First-principles data

* LiNiFe4O8 [R3m]: r2SCAN+U volume of the conventional unit cell (hexagonal axes) 429.2 Å³, number of atoms in the cell 42, volume per atom 10.22 Å³
* Hf2N (dihafnium nitride) [P4_2/mnm]: r²SCAN cell volume (6 atoms) 91.98 Å³, volume per atom 15.33 Å³